Simulation summary

pyrite-type platinum diphosphide (PtP2); PET-OMAD-S (machine-learned potential); lowest optical phonon at the zone centre (negative if imaginary): 114.8 cm⁻¹; mean linear thermal expansion coefficient at 300 K: 5.444 10⁻⁶/K; mean Grüneisen parameter at 300 K: 1.249; heat capacity at constant pressure at 300 K: 63.27 J/(mol K); entropy at 298.15 K: 66.93 J/(mol K)
UPu2N4 (space group Pbam); r2SCAN; energy above hull: 0.0 meV/atom; cohesive energy: 6.05 eV/atom; states at Fermi level: 0.78 per eV per atom; unenhanced Sommerfeld coefficient: 12.88 mJ/(mol K²); density: 12.57 g/cm³; formation energy with spin-orbit coupling: -1.649 eV/atom
Sc2IrO6 (space group P42/mnm); r2SCAN, quasi-harmonic to first order, at constant pressure, with the electrons' part, if any; heat capacity at constant pressure at 300 K by r2SCAN: 171.0 J/(mol K)
CoPd2Ni5 (space group Immm); PBEsol+DMFT; electronic heat capacity coefficient γ: 202.00 mJ/(mol K²)